First-principles data

1. Mg3CuNi2In3 in P-62m: optB88-vdW unit cell volume (9 atoms) 157.0 Å³
2. B2 CuPd: PBEsol cell volume V (2 atoms) 25.98 Å³
3. orthorhombic MgFeCrO4 in Imma: r2SCAN+U cell volume (28 atoms) 296.8 Å³
4. SrAg2S2 in I41/amd: r2SCAN unit cell volume (Z = 4) 478.2 Å³
5. monoclinic LiAl3Ti2O9 in C2/m: r2SCAN cell volume 618.6 Å³, number of atoms in the cell 60
6. rhombohedral SnBiSbTe4 in R3m: optB86b-vdW unit cell volume (hexagonal axes) 697.9 Å³, number of atoms in the cell 21
7. orthorhombic TaNb3W3 in Cmcm: r2SCAN volume of the conventional unit cell 475.8 Å³, number of atoms in the cell 28
8. K2ScInO4 in P-6m2: PBEsol unit-cell volume 223.2 Å³, number of formula units Z 2, volume per atom 13.95 Å³
9. monoclinic Zn2Sn2GeO8 in C2/m: r2SCAN cell volume 323.0 Å³, number of formula units Z 2
10. orthorhombic UTaO5 in Pma2: r2SCAN+rVV10 volume of the unit cell 195.6 Å³, number of formula units Z 2, volume per atom 13.97 Å³
11. orthorhombic LaSi in Cmcm: r2SCAN volume of the unit cell (Z = 8) 412.4 Å³
12. RbNa(N3)2 in C2/m: r2SCAN conventional cell volume 289.3 Å³, number of atoms in the cell 16